orthorhombic thallium bromide, mobile electrons by r2SCAN + SOC => S at carrier concentration 1e+18 cm⁻³ and T = 600 K -543 μV K⁻¹, S at carrier concentration 1e+19 cm⁻³ and T = 600 K -347 μV K⁻¹, S at carrier concentration 1e+20 cm⁻³ and T = 600 K -171 μV K⁻¹, S at carrier concentration 1e+21 cm⁻³ and T = 600 K -53 μV K⁻¹
rhombohedral K2BaCr2O8 (#166), valence-band holes by r2SCAN + SOC => S at carrier concentration 1e+18 cm⁻³ and T = 600 K 775 μV K⁻¹, S at carrier concentration 1e+19 cm⁻³ and T = 600 K 577 μV K⁻¹, S at carrier concentration 1e+20 cm⁻³ and T = 600 K 380 μV K⁻¹, S at carrier concentration 1e+21 cm⁻³ and T = 600 K 195 μV K⁻¹
rhombohedral Sb2TeSe2 (#166), valence-band holes by HSE06 + SOC => S at carrier concentration 1e+18 cm⁻³ and T = 600 K 555 μV K⁻¹, S at carrier concentration 1e+19 cm⁻³ and T = 600 K 417 μV K⁻¹, S at carrier concentration 1e+20 cm⁻³ and T = 600 K 238 μV K⁻¹, S at carrier concentration 1e+21 cm⁻³ and T = 600 K 78 μV K⁻¹
orthorhombic Rb2O2H2SeCl4 (#36), mobile electrons by r2SCAN + SOC => S at carrier concentration 1e+18 cm⁻³ and T = 600 K -710 μV K⁻¹, S at carrier concentration 1e+19 cm⁻³ and T = 600 K -512 μV K⁻¹, S at carrier concentration 1e+20 cm⁻³ and T = 600 K -314 μV K⁻¹, S at carrier concentration 1e+21 cm⁻³ and T = 600 K -122 μV K⁻¹
Ba6Mg7F26 (Immm), holes by HSE06 + SOC (remark: The holes are so heavy that they may hop rather than move in bands, which the calculation assumes) => S at carrier concentration 1e+18 cm⁻³ and T = 600 K 759 μV K⁻¹, S at carrier concentration 1e+19 cm⁻³ and T = 600 K 560 μV K⁻¹, S at carrier concentration 1e+20 cm⁻³ and T = 600 K 362 μV K⁻¹, S at carrier concentration 1e+21 cm⁻³ and T = 600 K 162 μV K⁻¹
CaAgInF6 (P42nm), electrons by r2SCAN + SOC => S at carrier concentration 1e+18 cm⁻³ and T = 600 K -508 μV K⁻¹, S at carrier concentration 1e+19 cm⁻³ and T = 600 K -312 μV K⁻¹, S at carrier concentration 1e+20 cm⁻³ and T = 600 K -136 μV K⁻¹
hexagonal Ba2Ag2AsP (#187), mobile electrons by r2SCAN + SOC (remark: The undoped crystal's own electrons and holes change the coefficient by 10 μV/K or more up to 10¹⁹ per cm³ at 600 K and up to 10¹⁹ at 900 K, and the second set's often at heavier doping and lower temperature too. Those values, of which some even have their sign reversed, hang on the gap, and on giving electrons and holes the same relaxation time. r2SCAN usually makes a gap too narrow. HSE06 gives these bands a gap of 0.74 eV) => S at carrier concentration 1e+18 cm⁻³ and T = 600 K -198 μV K⁻¹, S at carrier concentration 1e+19 cm⁻³ and T = 600 K -466 μV K⁻¹, S at carrier concentration 1e+20 cm⁻³ and T = 600 K -286 μV K⁻¹, S at carrier concentration 1e+21 cm⁻³ and T = 600 K -123 μV K⁻¹
orthorhombic Li7Ge2 (#65), mobile electrons by HSE06 + SOC => S at carrier concentration 1e+18 cm⁻³ and T = 600 K -6 μV K⁻¹, S at carrier concentration 1e+19 cm⁻³ and T = 600 K -6 μV K⁻¹, S at carrier concentration 1e+20 cm⁻³ and T = 600 K -5 μV K⁻¹, S at carrier concentration 1e+21 cm⁻³ and T = 600 K -1 μV K⁻¹